Calculated properties

At the DFT (r2SCAN) level, Cu₃RuSc₄ (P4/mmm) shows a bare intraband plasma frequency ħω_p of 5.01 eV, a ħω of the lowest plasmon of 13.33 eV, a localized surface plasmon resonance quality factor −ε1/ε2 at 633 nm of 0.07, a solar absorptance of an opaque sample of 43 %, a VLT (10 nm film) of 37 % and an energy width ΔE of the hyperbolic window of 0.00 eV.
According to DFT (r2SCAN), Zn₁₁Ba₃ (Immm) has a bare intraband plasma frequency ħω_p of 3.52 eV, a lowest principal unscreened plasma frequency of 2.57 eV, a ħω of the lowest plasmon of 10.20 eV, a localized surface plasmon resonance quality factor −ε1/ε2 at 633 nm of 0.39, a solar absorptance of an opaque sample of 35 % and a VLT (10 nm film) of 24 %.
According to DFT (r2SCAN), ZrFeZn4 (F-43m) has a bare intraband plasma frequency ħω_p of 1.69 eV, a ħω of the lowest plasmon of 14.59 eV, a localized surface plasmon resonance quality factor −ε1/ε2 at 633 nm of 0.03, a solar absorptance of an opaque sample of 40 %, a VLT (10 nm film) of 21 % and a mean imaginary part of the interband dielectric function from 800 to 2500 nm of 54.
According to DFT (r2SCAN), BiSc₂Se (R-3m) has a bare intraband plasma frequency ħω_p of 3.64 eV, a lowest principal unscreened plasma frequency of 2.89 eV, a ħω of the lowest plasmon of 16.27 eV, a solar absorptance of an opaque sample of 56 %, a VLT (10 nm film) of 35 % and an energy width ΔE of the hyperbolic window of 0.09 eV.
At the DFT (r2SCAN) level, CuNiLaSi₂ (I-4m2) shows a bare intraband plasma frequency ħω_p of 5.16 eV, a lowest principal unscreened plasma frequency of 4.77 eV, a ħω of the lowest plasmon of 15.06 eV, a solar absorptance of an opaque sample of 47 %, a VLT (10 nm film) of 35 % and an energy width ΔE of the hyperbolic window of 0.00 eV.
At the DFT (r2SCAN) level, Al₉Pd₂Ca (I4₁/amd) shows a bare intraband plasma frequency ħω_p of 3.47 eV, a lowest principal unscreened plasma frequency of 2.88 eV, a ħω of the lowest plasmon of 15.74 eV, a localized surface plasmon resonance quality factor −ε1/ε2 at 633 nm of 0.47, a solar absorptance of an opaque sample of 29 % and a VLT (10 nm film) of 15 %.
According to DFT (r2SCAN), SnGaInZn (F-43m) has a bare intraband plasma frequency ħω_p of 9.89 eV, a ħω of the lowest plasmon of 12.43 eV, a localized surface plasmon resonance quality factor −ε1/ε2 at 633 nm of 3.4, a solar absorptance of an opaque sample of 8 %, a VLT (10 nm film) of 11 % and a mean imaginary part of the interband dielectric function from 800 to 2500 nm of 73.
At the DFT (r2SCAN) level, SnCu₃Pd₁₂ (P4/mmm) shows a bare intraband plasma frequency ħω_p of 4.68 eV, a lowest principal unscreened plasma frequency of 4.30 eV, a localized surface plasmon resonance quality factor −ε1/ε2 at 633 nm of 0.66, a solar absorptance of an opaque sample of 29 %, a VLT (10 nm film) of 25 % and an energy width ΔE of the hyperbolic window of 0.00 eV.
At the DFT (r2SCAN) level, Y₄GeAs₂Se (P2/m) shows a bare intraband plasma frequency ħω_p of 1.98 eV, a lowest principal unscreened plasma frequency of 1.77 eV, a ħω of the lowest plasmon of 16.23 eV, a solar absorptance of an opaque sample of 63 %, a VLT (10 nm film) of 42 % and an energy width ΔE of the hyperbolic window of 0.00 eV.
At the DFT (r2SCAN) level, SnAu₆Ag (P-6m2) shows a bare intraband plasma frequency ħω_p of 6.32 eV, a lowest principal unscreened plasma frequency of 5.95 eV, a localized surface plasmon resonance quality factor −ε1/ε2 at 633 nm of 1.3, a solar absorptance of an opaque sample of 24 %, a VLT (10 nm film) of 33 % and an energy width ΔE of the hyperbolic window of 0.00 eV.
At the DFT (r2SCAN) level, Ca2LaAu3 (Cmmm) shows a bare intraband plasma frequency ħω_p of 4.96 eV, a lowest principal unscreened plasma frequency of 4.16 eV, a ħω of the lowest plasmon of 2.72 eV, a width of the transparent window on the high-energy side of the plasmon of 0.00 eV, a localized surface plasmon resonance quality factor −ε1/ε2 at 633 nm of 1.0 and a solar absorptance of an opaque sample of 33 %.
At the DFT (r2SCAN) level, SrPd2GaAl (P4/nmm) shows a bare intraband plasma frequency ħω_p of 5.01 eV, a lowest principal unscreened plasma frequency of 3.16 eV, a ħω of the lowest plasmon of 11.79 eV, a localized surface plasmon resonance quality factor −ε1/ε2 at 633 nm of 1.3, a solar absorptance of an opaque sample of 26 % and a VLT (10 nm film) of 39 %.
At the DFT (r2SCAN) level, Sr5YIn6 (Immm) shows a bare intraband plasma frequency ħω_p of 3.60 eV, a lowest principal unscreened plasma frequency of 3.10 eV, a ħω of the lowest plasmon of 10.27 eV, a localized surface plasmon resonance quality factor −ε1/ε2 at 633 nm of 0.40, a solar absorptance of an opaque sample of 37 % and a VLT (10 nm film) of 29 %.
According to DFT (r2SCAN), PdCo (R-3m) has a bare intraband plasma frequency ħω_p of 6.96 eV, a lowest principal unscreened plasma frequency of 6.65 eV, a localized surface plasmon resonance quality factor −ε1/ε2 at 633 nm of 0.55, a solar absorptance of an opaque sample of 29 %, a VLT (10 nm film) of 19 % and an energy width ΔE of the hyperbolic window of 0.00 eV.
At the DFT (r2SCAN) level, AuCuSb₄ (P2₁/c) shows a bare intraband plasma frequency ħω_p of 4.74 eV, a lowest principal unscreened plasma frequency of 4.65 eV, a ħω of the lowest plasmon of 15.56 eV, a localized surface plasmon resonance quality factor −ε1/ε2 at 633 nm of 0.33, a solar absorptance of an opaque sample of 32 % and a VLT (10 nm film) of 13 %.
According to DFT (r2SCAN), InRhLi₄ (P2₁/m) has a bare intraband plasma frequency ħω_p of 4.22 eV, a lowest principal unscreened plasma frequency of 2.89 eV, a ħω of the lowest plasmon of 10.91 eV, a localized surface plasmon resonance quality factor −ε1/ε2 at 633 nm of 0.66, a solar absorptance of an opaque sample of 36 % and a VLT (10 nm film) of 34 %.
At the r²SCAN+rVV10 level, CaPtBr5 (C2/c) shows a bare intraband plasma frequency ħω_p of 2.52 eV, a lowest principal unscreened plasma frequency of 0.09 eV, a ħω of the lowest plasmon of 2.75 eV, a width of the transparent window on the high-energy side of the plasmon of 2.37 eV, a solar absorptance of an opaque sample of 65 % and a VLT (10 nm film) of 78 %.
According to DFT (r2SCAN), Nb2RhIr5 (Pbam) has a bare intraband plasma frequency ħω_p of 5.08 eV, a lowest principal unscreened plasma frequency of 4.66 eV, a ħω of the lowest plasmon of 13.44 eV, a solar absorptance of an opaque sample of 38 %, a VLT (10 nm film) of 8 % and an energy width ΔE of the hyperbolic window of 0.00 eV.
At the DFT (r2SCAN) level, RhCa₂N₂ (I4/mmm) shows a bare intraband plasma frequency ħω_p of 2.37 eV, a lowest principal unscreened plasma frequency of 1.68 eV, a ħω of the lowest plasmon of 11.94 eV, a solar absorptance of an opaque sample of 59 %, a VLT (10 nm film) of 31 % and an energy width ΔE of the hyperbolic window of 0.51 eV.
According to DFT (r2SCAN), RuU₂C₂ (I4/mmm) has a bare intraband plasma frequency ħω_p of 2.90 eV, a lowest principal unscreened plasma frequency of 0.65 eV, a ħω of the lowest plasmon of 17.17 eV, a solar absorptance of an opaque sample of 42 %, a VLT (10 nm film) of 20 % and an energy width ΔE of the hyperbolic window of 0.00 eV.
According to DFT (r2SCAN), GaAu₂Li₂Ge (P-6m2) has a bare intraband plasma frequency ħω_p of 7.00 eV, a lowest principal unscreened plasma frequency of 6.75 eV, a ħω of the lowest plasmon of 11.13 eV, a localized surface plasmon resonance quality factor −ε1/ε2 at 633 nm of 0.52, a solar absorptance of an opaque sample of 29 % and a VLT (10 nm film) of 23 %.
At the DFT (r2SCAN) level, Al₅Rh₂Sr (Immm) shows a bare intraband plasma frequency ħω_p of 4.99 eV, a lowest principal unscreened plasma frequency of 4.20 eV, a ħω of the lowest plasmon of 14.77 eV, a localized surface plasmon resonance quality factor −ε1/ε2 at 633 nm of 0.81, a solar absorptance of an opaque sample of 35 % and a VLT (10 nm film) of 38 %.
According to DFT (r2SCAN), SnAg₉Ca₂ (R-3m) has a bare intraband plasma frequency ħω_p of 4.51 eV, a lowest principal unscreened plasma frequency of 4.38 eV, a ħω of the lowest plasmon of 9.15 eV, a localized surface plasmon resonance quality factor −ε1/ε2 at 633 nm of 0.96, a solar absorptance of an opaque sample of 27 % and a VLT (10 nm film) of 30 %.
At the DFT (r2SCAN) level, AlCuPtPd (F-43m) shows a bare intraband plasma frequency ħω_p of 7.03 eV, a ħω of the lowest plasmon of 17.43 eV, a localized surface plasmon resonance quality factor −ε1/ε2 at 633 nm of 0.56, a solar absorptance of an opaque sample of 32 %, a VLT (10 nm film) of 36 % and a mean imaginary part of the interband dielectric function from 800 to 2500 nm of 20.